DFT results

Calculations on InCrF4 (space group No. 12) with r²SCAN+U+rVV10 yield a mean phonon frequency (In) of 72 cm-1, a mean phonon frequency (Cr) of 336 cm-1 and a mean phonon frequency (F) of 307 cm-1.
Calculations on TaMoO4 (space group No. 109) with r²SCAN+U yield a mean phonon frequency (Ta) of 161 cm-1, a mean phonon frequency (Mo) of 232 cm-1 and a mean phonon frequency (O) of 437 cm-1.
Calculations on MgTiO3 (space group P-1) with r²SCAN yield a mean phonon frequency (Mg) of 335 cm-1, a mean phonon frequency (Ti) of 361 cm-1 and a mean phonon frequency (O) of 451 cm-1.
Calculations on NaCa2Al2(PO4)2(OH)F4·2H2O (space group No. 11) with r²SCAN yield a mean phonon frequency (F) of 327 cm-1.
With r²SCAN+rVV10, we obtain for chalcopyrite In0.5Al0.5As a mean phonon frequency (In) of 123 cm-1, a mean phonon frequency (Al) of 300 cm-1 and a mean phonon frequency (As) of 176 cm-1.
With r²SCAN, we obtain for Ag2MgGeO4 (space group No. 82) a mean phonon frequency (Ag) of 69 cm-1, a mean phonon frequency (Mg) of 356 cm-1, a mean phonon frequency (Ge) of 287 cm-1 and a mean phonon frequency (O) of 442 cm-1.
Calculations on Ag2GeTeO6 (space group No. 163) with r²SCAN yield a mean phonon frequency (Ag) of 81 cm-1, a mean phonon frequency (Ge) of 275 cm-1, a mean phonon frequency (Te) of 248 cm-1 and a mean phonon frequency (O) of 462 cm-1.
Calculations on Li4TlF7 (space group No. 216) with r²SCAN yield a mean phonon frequency (Li) of 444 cm-1, a mean phonon frequency (Tl) of 114 cm-1 and a mean phonon frequency (F) of 260 cm-1.
With r²SCAN+U, we obtain for LiVP2O7 (space group P21) a mean phonon frequency (Li) of 362 cm-1, a mean phonon frequency (V) of 301 cm-1, a mean phonon frequency (P) of 645 cm-1 and a mean phonon frequency (O) of 529 cm-1.
Calculations on SrNb8O14 (space group Pbam) with r²SCAN yield a mean phonon frequency (Sr) of 90 cm-1, a mean phonon frequency (Nb) of 243 cm-1 and a mean phonon frequency (O) of 429 cm-1.
Calculations on FrLaF4 (space group No. 62) with r²SCAN yield a mean phonon frequency (Fr) of 59 cm-1, a mean phonon frequency (La) of 141 cm-1 and a mean phonon frequency (F) of 233 cm-1.
Calculations on BaCr(AsO4)2 (space group No. 12) with r²SCAN+U yield a mean phonon frequency (Ba) of 86 cm-1, a mean phonon frequency (Cr) of 339 cm-1, a mean phonon frequency (As) of 322 cm-1 and a mean phonon frequency (O) of 457 cm-1.
Calculations on C10H14CdN4O4 (space group No. 2) with r²SCAN+rVV10 yield a mean phonon frequency (Cd) of 116 cm-1, a mean phonon frequency (C) of 843 cm-1, a mean phonon frequency (O) of 477 cm-1, a mean phonon frequency (N) of 756 cm-1 and a mean phonon frequency (H) of 1638 cm-1.
With r²SCAN, we obtain for huntite-type terbium aluminium borate a mean phonon frequency (Tb) of 127 cm-1, a mean phonon frequency (Al) of 420 cm-1, a mean phonon frequency (B) of 918 cm-1 and a mean phonon frequency (O) of 553 cm-1.
Calculations on Ca6Sn2NH (space group No. 225) with r²SCAN yield a mean phonon frequency (Ca) of 172 cm-1, a mean phonon frequency (Sn) of 92 cm-1, a mean phonon frequency (N) of 410 cm-1 and a mean phonon frequency (H) of 726 cm-1.
With r²SCAN+U, we obtain for K3Co2F7 (space group C2) a mean phonon frequency (K) of 129 cm-1, a mean phonon frequency (Co) of 232 cm-1 and a mean phonon frequency (F) of 245 cm-1.
Calculations on Fe10O11 (space group No. 2) with r²SCAN+U yield a mean phonon frequency (Fe) of 205 cm-1 and a mean phonon frequency (O) of 387 cm-1.
With r²SCAN+U, we obtain for FeSc2VO6 (space group P1) a mean phonon frequency (Fe) of 201 cm-1, a mean phonon frequency (Sc) of 273 cm-1, a mean phonon frequency (V) of 311 cm-1 and a mean phonon frequency (O) of 428 cm-1.
Calculations on Na3Sr2TaO6 (space group C2/m) with r²SCAN yield a mean phonon frequency (Na) of 191 cm-1, a mean phonon frequency (Sr) of 158 cm-1, a mean phonon frequency (Ta) of 171 cm-1 and a mean phonon frequency (O) of 397 cm-1.
With r²SCAN+U, we obtain for NiFe2(PO4)3 (space group No. 167) a mean phonon frequency of 461 cm-1, a Debye temperature of the mean phonon frequency of 883 K, a widest phonon gap of 307 cm-1, a zero point energy of 85.6 meV/atom and an isochoric specific heat at 298 K of 0.668 J/(g K).
Calculations on AgCuAl2Se4 (space group No. 121) with r²SCAN yield a mean phonon frequency (Ag) of 80 cm-1, a mean phonon frequency (Cu) of 113 cm-1, a mean phonon frequency (Al) of 298 cm-1 and a mean phonon frequency (Se) of 156 cm-1.
With r²SCAN, we obtain for CaSbF5 (space group No. 14) a mean phonon frequency (Ca) of 200 cm-1, a mean phonon frequency (Sb) of 163 cm-1 and a mean phonon frequency (F) of 265 cm-1.
With r²SCAN+U, we obtain for BaV2(P2O7)2 (space group P-1) a mean phonon frequency (Ba) of 83 cm-1, a mean phonon frequency (V) of 306 cm-1, a mean phonon frequency (P) of 643 cm-1 and a mean phonon frequency (O) of 522 cm-1.
With r²SCAN, we obtain for SrSn(PO4)2 (space group C2/c) a mean phonon frequency (Sr) of 121 cm-1, a mean phonon frequency (Sn) of 214 cm-1, a mean phonon frequency (P) of 649 cm-1 and a mean phonon frequency (O) of 515 cm-1.
With r²SCAN, we obtain for half-Heusler LiZnAs (space group F-43m) a mean phonon frequency (Li) of 330 cm-1, a mean phonon frequency (Zn) of 132 cm-1 and a mean phonon frequency (As) of 162 cm-1.
Calculations on TeSeO4 (space group No. 9) with r²SCAN yield a mean phonon frequency (Te) of 170 cm-1, a mean phonon frequency (Se) of 245 cm-1 and a mean phonon frequency (O) of 399 cm-1.
With r²SCAN+U+rVV10, we obtain for Co(H2PO4)2·2H2O (space group No. 14) a mean phonon frequency (Co) of 197 cm-1, a mean phonon frequency (H) of 1642 cm-1, a mean phonon frequency (P) of 634 cm-1 and a mean phonon frequency (O) of 494 cm-1.